Task: estimate the PBEsol result for YMgAsO in P4/nmm.
Answer: atomic volume 18.0 Å³/atom

Task: estimate the r2SCAN with HSE06 band edges result for the point defect v_Te in CuGaTeS in #9 (remark: further charges may be stable).
Answer: ε(2+/0) − Ev 0.24 eV, Ec − ε(2+/0) 1.38 eV, ε(0/2−) − Ev 1.13 eV and Ec − ε(0/2−) 0.50 eV

Task: estimate the EAM (force field) result for NiPtAgCuAl4 in Pmm2 (remark: without LO-TO splitting).
Answer: maximum zone-center phonon frequency (no LO-TO splitting) 298 cm⁻¹

Task: estimate the r2SCAN result for bromoform (CHBr₃) in #173 (at 8 GPa) (remark: doubtful).
Answer: mh* (harmonic average over directions) 0.781 mₑ

Task: estimate the HSE06 result for the Al 2p3/2 core level of ordered In₀.₈₇₅Al₀.₁₂₅Sb in #216.
Answer: core-level-to-VBM binding energy difference 73.31 eV

Q: What does r2SCAN+rVV10 shifted to the HSE06 gap give for C₂H₈N₂S₂Zn₂ in #61?
A: The refractive index in the long-wavelength limit is 1.92, the optical dielectric constant is 3.69, the optical constant n at 589 nm is 1.97, the long-wavelength refractive-index anisotropy is 0.063, the birefringence at 589 nm is 0.072 and the Abbe no. is 28.

Q: What does r2SCAN give for LaPtAuIn₂ in #129?
A: The unscreened intraband plasma energy is 4.53 eV, the minimum unscreened ħω_p over polarizations is 2.92 eV, the position of the lowest plasmon resonance is 10.90 eV, the plasmonic figure of merit −ε′/ε″ at 633 nm is 0.39, the opaque-surface solar absorptance α_sol is 38 % and the visible light transmittance of a 10 nm film is 36 %.

Task: estimate the r2SCAN result for FeMo₂S₄ in #15.
Answer: elastic stiffness constant C44 44.6 GPa, elastic stiffness constant C55 64.2 GPa, elastic stiffness constant C66 72.5 GPa, elastic stiffness constant C15 -1.6 GPa, elastic stiffness constant C25 16.1 GPa and elastic stiffness constant C35 5.7 GPa

Task: estimate the HSE06 result for In₂SSe₂ in #71.
Answer: calculated electronic band gap 0.62 eV

Q: What does r2SCAN+U give for CoSO4 in P3121?
A: The conduction-band effective mass parallel to the ab plane is 46 mₑ.

Q: What does r2SCAN+rVV10 give for Bi2ZnS4 in Fd-3m?
A: The elastic stiffness constant C11 is 97.7 GPa, the elastic stiffness constant C12 is 56.0 GPa and the elastic stiffness constant C44 is 26.0 GPa.

Q: What does r2SCAN give for LiBeP in #129 (at 600 K)?
A: The median heat-carrier speed in the least thermally conductive direction is 3.3 km/s and the median lifetime of heat-carrying phonons along the direction of lowest thermal conductivity is 1.8 ps.

Q: What does HSE06 give for C₁₄H₁₈Br₂N₂ in #1?
A: The calculated Eg^dir is 3.29 eV, the calculated band gap in the presence of spin-orbit coupling is 3.12 eV and the calculated direct band gap with SOC is 3.20 eV.

Task: estimate the r2SCAN+rVV10 result for Tl5AuBr8 in I-4.
Answer: average Bader volume per Tl atom 32.2 Å³, average Bader volume per Au atom 23.1 Å³ and average Bader volume per Br atom 34.1 Å³

Task: estimate the r2SCAN+U result for Li₃MnV(P₂O₇)₂ in #1.
Answer: average Bader volume per Li atom 3.4 Å³, average Bader volume per Mn atom 10.1 Å³, average Bader volume per V atom 8.0 Å³, average Bader volume per P atom 2.8 Å³ and average Bader volume per O atom 16.3 Å³

Q: What does r2SCAN give for β-SrHfS₃ (at 300 K)?
A: The phonon thermal conductivity along the a axis is 2.4 W/mK, the LTC along the b-axis is 2.3 W/mK and the κph ∥ c is 1.9 W/mK.

Q: What does r2SCAN give for the (10-11) surface of TbFe6Ge4 in R-3m?
A: The γ_surf is 1.41 J/m².

Q: What does HSE06 + SOC give for hole transport in BaZr(BO₃)₂ in #167?
A: The (S²σ/τ)_max at T = 300 K is 8.0 ×10¹⁰ W/(m K² s), the (S²σ/τ)_max at T = 600 K is 18 ×10¹⁰ W/(m K² s) and the (S²σ/τ)_max at T = 900 K is 26 ×10¹⁰ W/(m K² s).

Task: estimate the HSE06 result for the point defect v_Zn in amorphous InGaZnO (atomic ratio In:Ga:Zn:O = 14.3:14.3:14.3:57.1) (mean over sites) (remark: this method missed its lab check; a learned potential made the glass).
Answer: vertical charge transition level above the VBM, charge -2 to -1 0.40 eV and vertical charge transition level below the CBM, charge -2 to -1 2.35 eV

Task: estimate the rSCAN result for Ga₂AlB₂As₅ in #1 (remark: doubtful: it includes the strain energy of another functional's geometry).
Answer: energy relative to the Cm ordering with 42% unlike pairs -2.736 meV atom⁻¹

Q: What does r2SCAN+rVV10 give for Cu₂Cd₃Cl₈ in #12?
A: The formation energy per atom is -1.17 eV atom⁻¹.

Task: estimate the r2SCAN+U result for Rb2Co(H2P2O7)2·2H2O in P-1.
Answer: B/G ratio 1.91, longitudinal wave velocity 3.83 km/s, S-wave velocity VS 2.13 km/s, mean sound velocity vm 2.37 km/s, T_Debye 309 K and κL,min 0.86 W/mK

Q: What does r2SCAN give for Sr(BrO3)2 in Cc?
A: The density-of-states mass of conduction electrons is 8.4 mₑ, the NC (300 K) is 6.1e+20 per cm³, the energy distance from the lowest conduction band to the next is 0.01 eV, the hole mass is 8.1 mₑ, the hole density-of-states effective mass is 8.9 mₑ and the effective density of states in the valence band at 300 K is 6.7e+20 per cm³.

Task: estimate the r2SCAN+U+rVV10 result for Cs₃Cd₂MnBr₉ in #164.
Answer: hull distance 20 meV atom⁻¹ and density ρ 4.77 g/cc

Q: What does HSE06 give for the (010) surface of GdP5 in P21/m (ending in half a plane of GdP over P, from the bulk band edges)?
A: The surface IP is 4.95 eV.

Q: What does r2SCAN+rVV10 give for Rb2Te2 in P-62m?
A: The conduction-band effective mass parallel to the ab plane is 4.5 mₑ and the effective mass of electrons along the crystallographic c axis is 0.098 mₑ.

Q: What does r2SCAN give for half-Heusler HfCoSb in #216?
A: The density ρ is 10.89 g/cc, the formation energy with respect to competing phases is -258 meV atom⁻¹ and the E_coh per atom is 5.24 eV atom⁻¹.

Q: What does r2SCAN give for MgZrPt2Sb2 in I-42d?
A: The shear modulus G is 56.9 GPa, the Young's modulus is 148 GPa, the Poisson coefficient is 0.30, the density ρ is 9.71 g/cc, the bulk modulus under hydrostatic loading is 122 GPa and the AU is 0.12.

Task: estimate the B1WC result for Na₂BePbP₂ in #156.
Answer: atomic volume 21.5 Å³/atom

Q: What does r2SCAN+rVV10 give for FeNi₃(110) on ScAl₃(110)?
A: The work of separation is 3.66 J/m², the minimum distance across the interface d_min is 2.25 Å and the work function of FeNi₃ minus that of ScAl₃ is 0.300 eV.

Task: estimate the PBEsol result for Li2H4O2BrI in Pmm2 (+1% uniaxial strain along [001]).
Answer: lowest q = 0 optical phonon frequency ν_opt (minus sign if imaginary) 46.25 cm⁻¹, orientationally averaged electronic relative permittivity εr,∞ 3.286 and long-wavelength index of refraction (isotropic average) 1.813

Task: estimate the r2SCAN result for HoNi₂Si₂ in #139.
Answer: square root of the mean-square Fermi velocity 0.47 ×10⁶ m/s, logarithmic average phonon frequency ω_log 20 meV, Allen–Dynes root-mean-square phonon frequency ω2 27 meV, λ⟨ω²⟩ 320 meV², energy below which phonons contribute 50% of the EPC constant λ 18 meV and maximum phonon energy 50 meV